Task: estimate the r2SCAN result for LuNbS2O2 in C2.
Answer: unit cell volume 404.6 Å³ and number of atoms in the cell 24

Task: estimate the r2SCAN result for Ti2Ni5Pt in Pbam.
Answer: unit cell volume 192.8 Å³ and number of atoms in the cell 16